First-principles data

In2AlAs3 [C2], (100) surface, 18.9 Å film
functional: HSE06 hybrid DFT
surface energy: 0.65 J/m2